First-principles data

PET-MAD, harmonic (on a structure that the potential relaxed and DFT didn't) run on K4Y3Cu3S8 (C2/m), element: Cu finished: upper edge divided by lower edge of the lowest-frequency gap in the phonon spectrum computed with a machine-learning force field (1 without a gap) = 1.13, vibrational zero-point energy calculated with a machine learning force field = 32.2 meV/atom, vibrational contribution to the entropy at T = 298 K (ML potential) = 596 J/(mol K), harmonic heat capacity at 298 K by a learned potential = 419 J/(mol K), centroid of the Cu partial VDOS from a machine-learned force field (MLFF) = 126 cm^-1
PET-MAD, harmonic (on a structure that the potential relaxed and DFT didn't) run on NaNbO2 (P63/mmc) finished: upper edge divided by lower edge of the lowest-frequency gap in the phonon spectrum computed with a machine-learning force field (1 without a gap) = 1.23, vibrational zero-point energy calculated with a machine learning force field = 64.3 meV/atom, vibrational contribution to the entropy at T = 298 K (ML potential) = 69.2 J/(mol K), harmonic heat capacity at 298 K by a learned potential = 78.4 J/(mol K)
a learned potential, harmonic, on a structure that the potential relaxed and DFT didn't run on CsCuZn2Se3 (Ama2), element: Cs finished: upper edge divided by lower edge of the lowest-frequency gap in the phonon spectrum computed with a machine-learning force field (1 without a gap) = 1, vibrational zero-point energy calculated with a machine learning force field = 23.9 meV/atom, vibrational contribution to the entropy at T = 298 K (ML potential) = 289.8 J/(mol K), centroid of the Cs partial VDOS from a machine-learned force field (MLFF) = 52 cm^-1, rms displacement of Cs along one axis at 298 K from a machine-learned potential = 0.154 Å
a learned potential, harmonic, on a structure that the potential relaxed and DFT didn't run on palladium hydride (PdH) (P3m1), element: H finished: upper edge divided by lower edge of the lowest-frequency gap in the phonon spectrum computed with a machine-learning force field (1 without a gap) = 1.34, vibrational zero-point energy calculated with a machine learning force field = 79.9 meV/atom, vibrational contribution to the entropy at T = 298 K (ML potential) = 45.6 J/(mol K), centroid of the H partial VDOS from a machine-learned force field (MLFF) = 730 cm^-1, rms displacement of H along one axis at 298 K from a machine-learned potential = 0.219 Å